We ran r²SCAN on GaFe3N (space group Cmcm) and found that its cell volume (Z = 4) is 217.1 Å³ and its volume per atom is 10.85 Å³. When C18H20N4 (space group P-1) is calculated with r2SCAN+rVV10, the cell volume (Z = 1) is 368.3 Å³ and the volume per atom is 8.770 Å³. We ran GGA-PBEsol on Sc2MnC2 (space group C2/m) and found that its cell volume is 255.4 Å³ and its number of formula units Z is 4. When SiO2 (silicon dioxide) (space group C2) is calculated with GGA-PBE, the cell volume (Z = 8) is 420.1 Å³. When MnO2 (space group Pmmn) is calculated with r2SCAN+rVV10, the cell volume is 60.66 Å³, the number of formula units Z is 2 and the volume per atom is 10.11 Å³. We ran MS-B86bl on In6P5Sb (space group P3m1) and found that its cell volume is 331.8 Å³ and its number of formula units Z is 1. We ran GGA-PBEsol on Rh5Sr2B4 (space group Cmmm) and found that its cell volume is 308.9 Å³, its number of formula units Z is 2 and its volume per atom is 14.04 Å³. When BiSn3Pd4Ba2 (space group P-4m2) is calculated with r²SCAN, the cell volume is 250.8 Å³ and the number of atoms in the cell is 10. When Ag2CaBaAsP (space group C2/m) is calculated with GGA-PBEsol, the cell volume is 556.1 Å³, the number of formula units Z is 4 and the volume per atom is 23.17 Å³. We ran LDA on Ga2Al2PSb3 (space group Amm2) and found that its cell volume is 414.4 Å³, its number of atoms in the cell is 16 and its volume per atom is 25.90 Å³. We ran GGA-PBEsol on InBaP (space group I4_1md) and found that its cell volume (12 atoms) is 347.6 Å³. When ZnIn3AsSe4 (space group P1) is calculated with HISS, the cell volume is 248.9 Å³ and the number of formula units Z is 1.